Calculated properties

Cu2 Pd2 Pt1 (#6) | GGA-PBEsol | unit-cell volume (Z = 2): 135.1 Å³
Ga2 Si1 Te1 (#122) | r2SCAN+rVV10 | cell volume (Z = 4): 407.8 Å³
Au4 In2 Rb1 (#140) | r²SCAN | unit cell volume: 663.0 Å³ | number of formula units Z: 4 | volume per atom: 23.68 Å³
Co1 O3 Sn1 (#148) | PET-OMat-S (machine-learned potential) (remark: not the ground state) | volume of the conventional unit cell (hexagonal axes): 353.9 Å³ | number of formula units Z: 6
Ag1 Cs2 Te4 V1 (#70) | GGA-PBE | unit cell volume (64 atoms): 2653 Å³
Zn2NiMn3O8 (C2/m) | r²SCAN | volume of the conventional unit cell (28 atoms): 290.4 Å³
Al1 Ca1 Pt2 Ti1 (#119) | GGA-PBEsol | volume of the conventional unit cell: 189.2 Å³ | number of atoms in the cell: 10
TiSiO4 (I41md) | GGA-PBEsol | cell volume V (24 atoms): 218.3 Å³